Simulation summary

At the QSGW level, rock-salt PbTe [Fm$\bar{3}$m] shows a minimum direct band gap (QSGW) of 1.27 eV. In the lab, it shows a smallest direct gap of 0.32 eV (rocksalt, 300 K, direct).